{"compound": "Sr2NiAuN", "space_group": "P4/mmm", "method": "SCAN+rVV10", "volume of the unit cell [Å³]": 102.1, "number of atoms in the cell": 5}
{"compound": "EuBi3 intermetallic", "space_group": "No. 123", "method": "DFT-r2SCAN", "unit cell volume [Å³]": 124.9, "number of atoms in the cell": 4}
{"compound": "Ni5Cu3Au intermetallic", "space_group": "No. 44", "method": "DFT-PBEsol", "cell volume [Å³]": 205.7, "number of atoms in the cell": 18}
{"compound": "AuCu2In2", "space_group": "I4mm", "method": "PET-OMat-S (machine-learned potential)", "unit cell volume [Å³]": 183.6, "number of atoms in the cell": 10}
{"compound": "silver gold selenide Ag3AuSe2", "space_group": "No. 155", "method": "DFT-PBEsol", "unit cell volume (hexagonal axes) [Å³]": 383.5, "number of formula units Z": 3, "volume per atom [Å³]": 21.30}
{"compound": "sodium lithium oxide NaLiO4", "space_group": "No. 10", "method": "MACE-MPA-0 (machine-learned potential)", "cell volume [Å³]": 70.09, "number of atoms in the cell": 6, "volume per atom [Å³]": 11.68}
{"compound": "Ba4Zn", "space_group": "I4/m", "method": "DFT-r2SCAN", "unit cell volume [Å³]": 510.0, "number of atoms in the cell": 10}
{"compound": "AgH2N", "space_group": "No. 113", "method": "rVV10", "cell volume [Å³]": 77.82, "number of formula units Z": 2}